DFT results

orthorhombic Pd2Y2Ge3 in No. 63 / DFT (r2SCAN) / electron occupation of the 4d subshell per yttrium atom 2.1 / occupied Y 4d band center relative to the Fermi level -2.66 eV / electron occupation of the 4d subshell per palladium atom 9.2 / occupied Pd 4d band center relative to the Fermi level -3.64 eV / electron occupation of the 4s subshell per germanium atom 1.3 / occupied Ge 4s band center relative to the Fermi level -9.19 eV
monoclinic Au4Sr2Ba5 in No. 12 / DFT (r2SCAN) / electron occupation of the 5p subshell per barium atom 6.0 / occupied Ba 5p band center relative to the Fermi level -14.51 eV / electron occupation of the 5d subshell per gold atom 9.9 / occupied Au 5d band center relative to the Fermi level -4.71 eV
Y6Fe2Cu in Immm / DFT (r2SCAN) / electron occupation of the 4d subshell per yttrium atom 2.1 / occupied Y 4d band center relative to the Fermi level -1.32 eV / electron occupation of the 3d subshell per iron atom 6.8 / occupied Fe 3d band center relative to the Fermi level -2.21 eV / electron occupation of the 3d subshell per copper atom 9.7 / occupied Cu 3d band center relative to the Fermi level -2.86 eV
tetragonal AlFeCuSe4 in No. 91 / DFT (r2SCAN) / electron occupation of the 3d subshell per copper atom 9.7 / occupied Cu 3d band center relative to the Fermi level -2.38 eV / electron occupation of the 3d subshell per iron atom 6.5 / occupied Fe 3d band center relative to the Fermi level -3.11 eV / electron occupation of the 3p subshell per aluminum atom 1.8 / electron occupation of the 4p subshell per selenium atom 4.6
tetragonal Ga2PdY2 in No. 127 / DFT (r2SCAN) / electron occupation of the 4p subshell per gallium atom 2.3 / occupied Ga 4p band center relative to the Fermi level -1.98 eV
Sc3NiRh2In3 in P-62m / DFT (r2SCAN) / electron occupation of the 5s subshell per indium atom 1.2 / occupied In 5s band center relative to the Fermi level -5.94 eV / electron occupation of the 5p subshell per indium atom 2.4 / occupied In 5p band center relative to the Fermi level -2.76 eV
Ba3MgMo2O9 in C2 / r2SCAN+U / electron occupation of the 5p subshell per barium atom 5.9 / barium 5p band centre (filled states only, valence band top at zero) -11.91 eV / electron occupation of the 4d subshell per molybdenum atom 3.5 / molybdenum 4d band centre (filled states only, valence band top at zero) -4.89 eV / electron occupation of the 2p subshell per oxygen atom 5.1 / oxygen 2p band centre (filled states only, valence band top at zero) -3.62 eV
tetragonal BiRaKTeO6 in No. 129 / DFT (r2SCAN) / electron occupation of the 5s subshell per tellurium atom 0.7 / tellurium 5s band centre (filled states only, valence band top at zero) -9.61 eV / electron occupation of the 5p subshell per tellurium atom 1.3 / tellurium 5p band centre (filled states only, valence band top at zero) -5.41 eV / electron occupation of the 2p subshell per oxygen atom 5.1 / oxygen 2p band centre (filled states only, valence band top at zero) -2.36 eV
hexagonal Sn6V6Er in No. 191 / DFT (r2SCAN) / electron occupation of the 5p subshell per tin atom 2.9 / occupied Sn 5p band center relative to the Fermi level -3.01 eV
orthorhombic Sn2BaO3 in No. 74 / DFT (r2SCAN) / electron occupation of the 2p subshell per oxygen atom 5.1 / oxygen 2p band centre (filled states only, valence band top at zero) -3.60 eV
triclinic W2CrTeO12 in No. 1 / DFT (r2SCAN) / electron occupation of the 3d subshell per chromium atom 3.8 / chromium 3d band centre (filled states only, valence band top at zero) -4.08 eV / electron occupation of the 5d subshell per tungsten atom 3.1 / tungsten 5d band centre (filled states only, valence band top at zero) -4.11 eV / electron occupation of the 5s subshell per tellurium atom 0.6 / tellurium 5s band centre (filled states only, valence band top at zero) -9.97 eV
tetragonal In3AuCa in No. 107 / DFT (r2SCAN) / electron occupation of the 5d subshell per gold atom 9.6 / occupied Au 5d band center relative to the Fermi level -4.99 eV / electron occupation of the 5s subshell per indium atom 1.2 / occupied In 5s band center relative to the Fermi level -5.64 eV / electron occupation of the 5p subshell per indium atom 2.3 / occupied In 5p band center relative to the Fermi level -3.06 eV
triclinic C8H11Cl3CuN4O3 in No. 2 / r2SCAN+rVV10 / electron occupation of the 3d subshell per copper atom 9.3 / copper 3d band centre (filled states only, valence band top at zero) -2.02 eV / electron occupation of the 2p subshell per carbon atom 2.3 / carbon 2p band centre (filled states only, valence band top at zero) -5.86 eV / electron occupation of the 2p subshell per oxygen atom 4.8 / oxygen 2p band centre (filled states only, valence band top at zero) -3.74 eV
monoclinic C26H38N6Ni in No. 12 / r2SCAN+rVV10 / electron occupation of the 2p subshell per nitrogen atom 3.4 / nitrogen 2p band centre (filled states only, valence band top at zero) -4.94 eV / electron occupation of the 1s subshell per hydrogen atom 0.7 / hydrogen 1s band centre (filled states only, valence band top at zero) -5.59 eV / electron occupation of the 3d subshell per nickel atom 8.7 / nickel 3d band centre (filled states only, valence band top at zero) -1.05 eV
tetragonal SnGa2Y5 in No. 140 / DFT (r2SCAN) / electron occupation of the 5s subshell per tin atom 1.3 / occupied Sn 5s band center relative to the Fermi level -7.61 eV / electron occupation of the 5p subshell per tin atom 3.3 / occupied Sn 5p band center relative to the Fermi level -2.23 eV
cubic AlPtRuMg in No. 216 / DFT (r2SCAN) / electron occupation of the 4d subshell per ruthenium atom 7.8 / occupied Ru 4d band center relative to the Fermi level -1.74 eV / electron occupation of the 5d subshell per platinum atom 9.1 / occupied Pt 5d band center relative to the Fermi level -3.78 eV / electron occupation of the 3p subshell per aluminum atom 2.4 / occupied Al 3p band center relative to the Fermi level -3.68 eV
rhombohedral Ga3CoNa3O8 in No. 166 / r2SCAN+U / electron occupation of the 2p subshell per oxygen atom 5.0 / oxygen 2p band centre (filled states only, valence band top at zero) -2.23 eV
monoclinic ZrRb2Si2O7 in No. 11 / DFT (r2SCAN) / electron occupation of the 2p subshell per oxygen atom 5.1 / oxygen 2p band centre (filled states only, valence band top at zero) -2.29 eV
triclinic C17H15N3 in No. 2 / r2SCAN+rVV10 / electron occupation of the 2p subshell per carbon atom 2.8 / carbon 2p band centre (filled states only, valence band top at zero) -5.18 eV / electron occupation of the 1s subshell per hydrogen atom 0.7 / hydrogen 1s band centre (filled states only, valence band top at zero) -5.50 eV / electron occupation of the 2p subshell per nitrogen atom 3.4 / nitrogen 2p band centre (filled states only, valence band top at zero) -4.44 eV
tetragonal Ta2NdRbO7 in No. 123 / DFT (r2SCAN) / electron occupation of the 2p subshell per oxygen atom 4.9 / oxygen 2p band centre (filled states only, valence band top at zero) -2.46 eV
tetragonal Sn2Zn2Sr in No. 139 / DFT (r2SCAN) / electron occupation of the 3d subshell per zinc atom 10 / occupied Zn 3d band center relative to the Fermi level -7.72 eV / electron occupation of the 5s subshell per tin atom 1.7 / occupied Sn 5s band center relative to the Fermi level -7.32 eV / electron occupation of the 5p subshell per tin atom 3.4 / occupied Sn 5p band center relative to the Fermi level -3.05 eV
tetragonal HoPS4 in No. 142 / DFT (r2SCAN) / electron occupation of the 5d subshell per holmium atom 1.7 / electron occupation of the 3p subshell per phosphorus atom 2.8 / electron occupation of the 3p subshell per sulfur atom 4.6 / sulfur 3p band centre (filled states only, valence band top at zero) -2.34 eV
monoclinic C9H8Cl2O in No. 14 / r2SCAN+rVV10 / electron occupation of the 2p subshell per carbon atom 2.8 / carbon 2p band centre (filled states only, valence band top at zero) -4.34 eV / electron occupation of the 1s subshell per hydrogen atom 0.7 / hydrogen 1s band centre (filled states only, valence band top at zero) -5.03 eV / electron occupation of the 2p subshell per oxygen atom 4.6 / oxygen 2p band centre (filled states only, valence band top at zero) -3.33 eV
BaSrLaNbO6 in P222 / DFT (r2SCAN) / electron occupation of the 5p subshell per barium atom 5.9 / barium 5p band centre (filled states only, valence band top at zero) -10.81 eV / electron occupation of the 5d subshell per lanthanum atom 1.3 / lanthanum 5d band centre (filled states only, valence band top at zero) -2.16 eV / electron occupation of the 4f subshell per lanthanum atom 0.3 / lanthanum 4f band centre (filled states only, valence band top at zero) -1.10 eV
monoclinic Cd3AuLi8 in No. 8 / DFT (r2SCAN) / electron occupation of the 5d subshell per gold atom 9.9 / occupied Au 5d band center relative to the Fermi level -4.41 eV / electron occupation of the 4d subshell per cadmium atom 10 / occupied Cd 4d band center relative to the Fermi level -9.02 eV
trigonal Ga3Ca3SbSi2O14 in No. 150 / DFT (r2SCAN) / electron occupation of the 5p subshell per antimony atom 1.0 / antimony 5p band centre (filled states only, valence band top at zero) -3.97 eV / electron occupation of the 3p subshell per silicon atom 0.9 / silicon 3p band centre (filled states only, valence band top at zero) -3.46 eV / electron occupation of the 2p subshell per oxygen atom 5.1 / oxygen 2p band centre (filled states only, valence band top at zero) -1.97 eV
orthorhombic Ga9Pt2Yb3 in No. 71 / DFT (r2SCAN) / electron occupation of the 4s subshell per gallium atom 0.9 / occupied Ga 4s band center relative to the Fermi level -7.10 eV / electron occupation of the 4p subshell per gallium atom 2.1 / occupied Ga 4p band center relative to the Fermi level -3.64 eV
monoclinic AlAsS3 in No. 12 / r2SCAN+rVV10 / electron occupation of the 3p subshell per aluminum atom 1.7 / electron occupation of the 4s subshell per arsenic atom 1.8 / arsenic 4s band centre (filled states only, valence band top at zero) -10.45 eV / electron occupation of the 4p subshell per arsenic atom 2.8 / electron occupation of the 3p subshell per sulfur atom 4.5 / sulfur 3p band centre (filled states only, valence band top at zero) -2.60 eV
spodiosite-type Ca2AsO4Cl / DFT (r2SCAN) / electron occupation of the 4s subshell per arsenic atom 0.5 / arsenic 4s band centre (filled states only, valence band top at zero) -7.96 eV / electron occupation of the 4p subshell per arsenic atom 1.2 / arsenic 4p band centre (filled states only, valence band top at zero) -4.55 eV / electron occupation of the 2p subshell per oxygen atom 5.1 / oxygen 2p band centre (filled states only, valence band top at zero) -2.24 eV
rhombohedral Cs2PbC2O6 in No. 166 / DFT (r2SCAN) / electron occupation of the 2p subshell per carbon atom 1.4 / carbon 2p band centre (filled states only, valence band top at zero) -5.74 eV / electron occupation of the 2p subshell per oxygen atom 4.8 / oxygen 2p band centre (filled states only, valence band top at zero) -2.91 eV
cubic GaCuPtTi in No. 216 / DFT (r2SCAN) / electron occupation of the 3d subshell per titanium atom 2.9 / occupied Ti 3d band center relative to the Fermi level -2.38 eV / electron occupation of the 5d subshell per platinum atom 8.9 / occupied Pt 5d band center relative to the Fermi level -4.30 eV / electron occupation of the 3d subshell per copper atom 9.7 / occupied Cu 3d band center relative to the Fermi level -3.30 eV
tetragonal Ga5CoHo in No. 123 / DFT (r2SCAN) / electron occupation of the 5d subshell per holmium atom 2.6 / occupied Ho 5d band center relative to the Fermi level -3.08 eV / electron occupation of the 3d subshell per cobalt atom 8.0 / occupied Co 3d band center relative to the Fermi level -1.84 eV / electron occupation of the 4s subshell per gallium atom 1.1 / occupied Ga 4s band center relative to the Fermi level -6.65 eV